Computed values

GaAlB2N4 in R3m by r²SCAN → calculated bandgap 3.24 eV
CaWON2 in P32 by HSE06 with spin-orbit coupling → HSE06 spin-splitting energy ΔE at the CBM 83 meV, HSE06 k-linear spin-splitting coefficient at the CBM 0.29 eV Å, Rashba contribution to the spin texture at the conduction band edge (HSE06) 0.00 %, HSE06 single-axis weight of the spin polarisation at the bottom of the conduction band 100 %, HSE06-calculated overall uniaxial share of spin polarisation at the conduction band edge 100 %, valley splitting at the valence band maximum (HSE06) 0.000 meV
LiSr2Si3 in Fddd, (010) surface, ending in Li (out of LiSi2) over Si, 2 Si (out of LiSi2), 4 Sr, LiSi2, Si, Si, LiSi2 and 4 Sr by r²SCAN → surface formation energy 0.94 J/m²
C5H5O3N in P-1 by r²SCAN+rVV10 → effective mass mn* for electrons 7° away from [01−1] 2.3 m_0, effective mass mn* for electrons 13° away from [110] 8.1 m_0, electron eff. mass (29° off the (100) normal) 30 m_0
CdMnIn4S8 in P-4 by r²SCAN+rVV10 shifted to the HSE06 gap → long-wavelength refractive index 2.33, electronic contribution to the dielectric constant 5.42, index of refraction n for 589 nm light 2.47, long-wavelength Δn 0.015, optical birefringence at 589 nm 0.020, E_onset (direct absorption, α = 1/μm) 2.63 eV
NaBa3NpO6 in R-3c by r²SCAN+U → sodium electric field gradient (Vzz) -1.00 ×10²¹ V/m², asymmetry parameter of the electric field gradient at Na 0.00, Na NQCC (absolute value) 2.53 MHz, highest nuclear quadrupole resonance frequency of sodium 1.26 MHz, barium electric field gradient (Vzz) -7.92 ×10²¹ V/m², asymmetry parameter of the electric field gradient at Ba 0.35
Ca2Pd2Ge in Fdd2 by r²SCAN with spin–orbit coupling (remark: The undoped crystal's own electrons and holes change the coefficient by 10 μV/K or more up to 10²⁰ per cm³ at 300 K, up to 10²¹ at 600 K and up to 10²¹ at 900 K, and the second set's often at heavier doping and lower temperature too. Those values, of which some even have their sign reversed, hang on the overlap, and on giving electrons and holes the same relaxation time. HSE06 gives these bands no gap) → intrinsic S at T = 300 K (DOS scattering model) 41 uV/K, intrinsic S at T = 600 K (DOS scattering model) 50 uV/K, intrinsic S at T = 900 K (DOS scattering model) 46 uV/K
CuMnO2F2 in Cmmm by BEEF-vdW → net magnetic moment μ 0.56 Bohr magnetons per atom